[PBEsol] orthorhombic SnMgAg2S4 (Ama2): cell volume (32 atoms) = 743.9 Å³, volume per atom = 23.25 Å³